Simulation summary

r²SCAN gives Sr3Sc2Ge3O12 (Ia-3d) an electronic contribution to the dielectric constant from r2SCAN of 3.53. r2SCAN+rVV10 with HSE06 band edges predicts that a LaOCl/MoSeTe van der Waals heterostructure has a conduction band offset of LaOCl with respect to MoSeTe of 1.22 eV. PET-OMat-S (machine-learned potential) predicts that BAl₃N₂As₂ (Cmm2) (remark: without LO-TO splitting) has a highest-frequency Γ mode without LO–TO splitting of 831 1/cm. r²SCAN gives the (021) surface of PtGeSe (Pca21) (ending in Se over Pt, half a plane of Ge, Se, Pt, 2 Ge and Se, from the bulk band edges) a surface electron affinity (EA) of 4.76 eV. r2SCAN, quasi-harmonic to first order predicts that Ti₅InSb₂ (I4/mcm) has a mean linear thermal expansion coefficient at 300 K from r2SCAN of 10.2 10⁻⁶/K, a r²SCAN mean coefficient of linear thermal expansion (CLTE) between 300 and 1000 K of 10.9 10⁻⁶/K, a r2SCAN-calculated mean Grüneisen constant at 300 K of 1.69 and an α_V B_T (300 K, r²SCAN) of 3.60 MPa/K. r²SCAN gives tricalcium uranate (R3̄) (for T = 300 K) a lattice contribution to the thermal conductivity along a within one grain of size 100 nm of 4.0 W/m-K, a grain-interior phonon thermal conductivity parallel to b at 100 nm grain size of 4.0 W/m-K and an intragrain lattice thermal conductivity along c for a grain size of 100 nm of 3.6 W/m-K. r²SCAN gives La₅NbN₆ (C2/m) a CIE 1976 lightness of 56, an a* coordinate in CIELAB color space of -3, a colour coordinate b* of -5 and a CIELAB chroma C* of 6. r2SCAN+rVV10 gives cubic ScAl₃ (111)/C15 MgCu₂ (111) a W_sep of 3.24 J/m², a minimum distance across the interface d_min of 2.49 Å and a work function difference (ScAl₃ minus MgCu₂) of -0.111 eV. r²SCAN gives Mg₃Pd₄Al (I4/mmm) a shortest Mg–Pd distance of 2.67 Å and a shortest Pd–Al distance of 2.67 Å. DD-RSH-CAM gives a zinc-site vacancy (V_Zn) in ZnSiAsP (I2₁2₁2₁) (remark: further charges may be stable) a charge-state transition level (+2/-2) referenced to the VBM of 0.32 eV and a charge-state transition level (+2/-2) under the CBM of 1.53 eV. r²SCAN gives the silver metasilicate(001) surface (P2₁2₁2₁) (terminated by Ag over O) an isotropic part of the surface stress tensor (positive for tension) of 0.1 N/m. r2SCAN+rVV10 predicts that K₃Na₂AuP₂ (P6₃/mmc) has an average net Bader charge per K atom of 0.73 e, an average net Bader charge per Na atom of 0.79 e, an average net Bader charge per Au atom of -0.73 e and an average net Bader charge per P atom of -1.52 e. r2SCAN+rVV10 gives IrAsTe (P213) a volume per atom of 19.7 A^3/atom. LDA gives NaPdO₆Br (P312) an elastic constant C33 of 58.40 GPa, an elastic constant C44 of 22.84 GPa, a Poisson's ratio (Voigt–Reuss–Hill average) of 0.275, a longitudinal sound velocity v_l (polycrystalline) of 5.167 km/s, a transverse wave speed c_T in a polycrystalline solid of 2.878 km/s and a Debye temperature from elastic constants of 420.5 K. HSE06+BSE gives Hf3TiO8 (P-43m) an E_B of the lowest-lying direct exciton of 0.770 eV, a lowest bright exciton energy of 4.512 eV and a BSE refractive index at 589 nm of 2.327. r²SCAN predicts that Zr₃Ga₇ (C2/m) has a shear modulus of 62.0 GPa, an E-modulus of 156 GPa, a Poisson ratio of 0.26, a mass density of 7.24 g/cm3, a bulk modulus under hydrostatic loading of 106 GPa and a universal anisotropy of 0.24. r2SCAN+rVV10 predicts that CeI₃Br (Cmcm) has a principal EFG component V_zz at the Br site of 6.05 ×10²¹ V/m², an electric field gradient asymmetry η at the bromine nucleus of 0.16, a Br quadrupolar coupling constant C_Q (absolute value) of 45.2 MHz and a highest zero-field quadrupole resonance frequency of the Br nuclei of 22.7 MHz. r²SCAN predicts that Sc₂RuGaC (P4/mmm) has a ħω_p (intraband, unscreened) of 4.77 eV, a smallest eigenvalue of the unscreened plasma frequency tensor of 4.45 eV, a ħω of the lowest plasmon of 16.19 eV, a −ε_1/ε_2 at 633 nm of 0.03, a percentage of solar radiation absorbed by an opaque slab of 47 % and a T_vis of a 10 nm film of 28 %. r2SCAN+rVV10 gives Tl₃InSn₃S₈ (R3̄m) a spectral reflectance R(λ) at 450 nm of 29 %, a spectral reflectance R(λ) at 550 nm of 29 %, a spectral reflectance R(λ) at 633 nm of 31 % and a spectral reflectance R(λ) at 650 nm of 30 %. PBEsol predicts that Ba₆Ni₅Se₁₅ (R32) has a ΔE_f of -0.97 eV per atom. r2SCAN and r2SCAN+rVV10 gives Sr₅Sn₂P₆ (Pbam) an ion-clamped dielectric constant of 8.57, an ε_ionic of 7.00, a refractive index n of 2.93, an optical birefringence of 0.051, a below-bandgap Fresnel reflectance of 0.241 and an electronic part of the polarisability (α_el) of 59.5 Å³ per formula unit. r2SCAN+rVV10 gives Ir(111) on BeAl2O4(100) (olivine structure) an interface spacing of 2.10 Å. r2SCAN+rVV10 predicts that cubic germanium(II) telluride has a mass density of 6.33 g/cm3, a signed distance to the hull of all other phases (positive above) of 49 meV per atom and an atomisation energy per atom of 3.30 eV per atom. In experiments on it, the density is 6.14 g/cm³ (halite). In experiments on GeTe (R3m), the cohesive energy is 589 kJ/mol (heats of formation). r²SCAN gives V3NiPt4 (Pmmm) a maximum ρλ over the transport axes of 20.3 ×10⁻¹⁶ Ω m². r2SCAN+rVV10 gives monoclinic Ir₄Si₅ (100)/tetragonal Sr₃SiO₅ (101) a minimum distance across the interface d_min of 1.66 Å and an interfacial dipole of 2.41 eV. rVV10 predicts that ZrMoS2Te2 (P3m1) has a wavenumber of the lowest-lying optical phonon at the Brillouin zone centre (negative if imaginary) of 21.28 1/cm. mTASK predicts that Tl₂ZrBr₆ (R3̄) has an average electron effective mass of 1.91 m0. r2SCAN with HSE06 band edges gives Cl on O's site in Mg3WO6 (R-3) (site 18f at 0.02 0.2 0.4, in the growth that favours it most) (remark: further charges may be stable) a formation energy at the VBM for charge state +1 of -1.82 eV and a formation energy at the VBM for charge state 0 of 1.82 eV. r²SCAN predicts that TiCo₂Pt (P4/mmm) has an ε_2^inter(3 eV) of 28 and an ε_2^inter(5 eV) of 6.7. r2SCAN + SOC predicts that Ba₂SrAl₂As₄ (C2/m) (remark: The undoped crystal's own electrons and holes change the coefficient by 10 μV/K or more up to 10¹⁸ per cm³ at 600 K and up to 10¹⁹ at 900 K, and the second set's often at heavier doping and lower temperature too. Those values, of which some even have their sign reversed, hang on the gap, and on giving electrons and holes the same relaxation time. r2SCAN usually makes a gap too narrow. HSE06 gives these bands a gap of 0.76 eV) has a Seebeck coefficient S of the undoped material in its most conductive direction at 300 K of -718 uV/K, a Seebeck coefficient S of the undoped material in its most conductive direction at 600 K of -390 uV/K, a Seebeck coefficient S of the undoped material in its most conductive direction at 900 K of -290 uV/K, an intrinsic S at T = 300 K along the principal axis with the second-largest σ of 300 uV/K, an intrinsic S at T = 600 K along the principal axis with the second-largest σ of 200 uV/K and an intrinsic S at T = 900 K along the principal axis with the second-largest σ of 166 uV/K. rev-vdW-DF2 predicts that AlB₃N₄ (Pm) (-1% axial strain in the [001] direction) has a strain energy of 0.756 meV per atom and a uniaxial normal stress (compression negative) of -3.024 GPa. HSE06 gives Rb2AuBr2Cl2 (P-1) a calculated E_g of 1.56 eV.